First-principles data

At the PBEsol level, CaCuZn2 (R3m, No. 160) shows a volume of the unit cell (hexagonal axes, 12 atoms) of 230.2 Å³.

According to MACE-MPA-0 (machine-learned potential), C2Hf3N3V2 (R3m, No. 160) has a volume of the unit cell (hexagonal axes, Z = 3) of 323.7 Å³.

According to HSE06, Ta10PdPt (C2/m) has a volume of the unit cell of 417.6 Å³ and a number of atoms in the cell of 24.

According to PBEsol, CuP3Si2 (Imm2, No. 44) has a volume of the unit cell (12 atoms) of 212.4 Å³ and a volume per atom of 17.70 Å³.

At the HSE06 level, CuMo (Pmma, No. 51) shows a volume of the unit cell of 54.65 Å³ and a number of atoms in the cell of 4.

According to r2SCAN, O4SnV (Pnc2, No. 30) has a volume of the unit cell (Z = 2) of 130.2 Å³ and a volume per atom of 10.85 Å³.

According to r2SCANh, Li5Cu3S4 (P-42m) has a volume of the unit cell of 174.5 Å³ and a number of atoms in the cell of 12.

At the CHGNet 0.3.0 (machine-learned potential) level, C4CoSc3 (Immm, No. 71) shows a volume of the unit cell (Z = 2) of 178.8 Å³.

According to PBE, F4InMn (P-43m, No. 215) (remark: not the ground state) has a volume of the unit cell of 113.6 Å³ and a number of formula units Z of 1.

At the PBEsol level, GaMg2 (P4/nmm, No. 129) shows a volume of the unit cell (6 atoms) of 122.8 Å³.

According to vdW-DF2, AuGa2LaPt4 (R-3m, No. 166) has a volume of the unit cell (hexagonal axes, Z = 3) of 509.8 Å³.

According to PBEsol, CoMn2NiPt2 (P4mm, No. 99) (remark: not the ground state) has a volume of the unit cell of 78.16 Å³, a number of atoms in the cell of 6 and a volume per atom of 13.03 Å³.

According to r2SCAN, thallium bismuth disulfide (R-3m, No. 166) has a volume of the unit cell (hexagonal axes) of 327.5 Å³ and a number of atoms in the cell of 12.

According to r2SCAN, CaLaNi8Sr2 (R3m, No. 160) has a volume of the unit cell (hexagonal axes) of 579.7 Å³ and a number of atoms in the cell of 36.

According to r2SCAN, Ba4Sb2O9 (P63/m) has a volume of the unit cell of 531.9 Å³, a number of formula units Z of 2 and a volume per atom of 17.73 Å³.

According to r2SCAN, IrSnTi (C2/m, No. 12) has a volume of the unit cell of 230.3 Å³ and a number of atoms in the cell of 12.

According to r2SCAN+rVV10, CdGeSe4Tl2 (I-42m, No. 121) has a volume of the unit cell of 432.9 Å³ and a number of formula units Z of 2.

At the r2SCAN level, SrAgO2 (Cmcm) shows a volume of the unit cell of 254.4 Å³ and a number of formula units Z of 4.

At the r2SCAN+rVV10 level, In3Se2S2 (R-3m) shows a volume of the unit cell (hexagonal axes) of 497.7 Å³, a number of formula units Z of 3 and a volume per atom of 23.70 Å³.

At the PBEsol level, HfZr2SiO8 (I-42m) shows a volume of the unit cell (Z = 2) of 253.5 Å³.

At the PBEsol level, cubic Laves phase HfZn2 shows a volume of the unit cell of 378.2 Å³ and a number of formula units Z of 8.

According to r2SCAN, SrLa2Ga2 (P4/mbm) has a volume of the unit cell of 310.8 Å³ and a number of formula units Z of 2.

At the MACE-MPA-0 (machine-learned potential) level, Fe2NiPdB4 (Pm) shows a volume of the unit cell of 68.05 Å³ and a number of formula units Z of 1.

At the r2SCAN+rVV10 level, Cd8Te7Se (F-43m) shows a volume of the unit cell of 2164 Å³ and a number of atoms in the cell of 64.

At the PBEsol level, InAl7N8 (Cm) shows a volume of the unit cell of 352.6 Å³ and a number of formula units Z of 2.

At the PBEsol level, Cs2AgAuCl2F4 (Fmmm) shows a volume of the unit cell (40 atoms) of 906.8 Å³ and a volume per atom of 22.67 Å³.

At the PBE+D3(BJ) level, Al2AsP (R3m, No. 160) shows a volume of the unit cell (hexagonal axes) of 258.4 Å³ and a number of formula units Z of 3.

According to r2SCAN, Pb3SiO5 (P21) has a volume of the unit cell of 295.9 Å³ and a number of formula units Z of 2.

According to r2SCAN, BeO4PbSi (Cm, No. 8) has a volume of the unit cell of 178.2 Å³ and a number of formula units Z of 2.

According to PBE, lutetium oxysulphide (P-3m1, No. 164) has a volume of the unit cell of 76.89 Å³ and a number of formula units Z of 1.

At the rVV10 level, matlockite-type BaClF (P4/nmm) shows a volume of the unit cell (6 atoms) of 140.5 Å³ and a volume per atom of 23.42 Å³.

According to PET-OMat-S (machine-learned potential), Ni5SbTi (P4/mmm, No. 123) has a volume of the unit cell of 94.40 Å³ and a number of formula units Z of 1.